HSE06 hybrid DFT predicts that Ge35Se34.3Si16Te14.7 glass (remark: a learned potential made the glass) has a theoretical gap without tail states of 1.639 eV.